DFT results

[r2SCAN+rVV10 with HSE06 band edges] Pd₇Se₄(010) on top of MgTe₂(100) (remark: this method failed a lab check: a barrier's change between two metals on one substrate): Schottky barrier Φn = 0.87 eV, Schottky barrier Φp = 0.87 eV
[r2SCAN+rVV10 shifted to the HSE06 gap] C6H4F2O (P212121): optical absorption edge at 1 μm⁻¹ (direct transitions only) = 5.42 eV, theoretical offset of the absorption onset above the band gap = 0.08 eV, optical absorption edge at 10 μm⁻¹ (direct transitions only) = 5.44 eV, direct contribution to the absorption coefficient at 589 nm = 0.00 per μm, ideal solar cell efficiency for a 0.5 μm thick absorber with direct absorption only = 0.0 %
[r2SCAN] Ag2BiZnF8 (P2/m): local magnetic moment on Ag = 0.33 μB
[r2SCAN] Ti5Ta (Cm): mean atomic volume = 17.5 Å³ per atom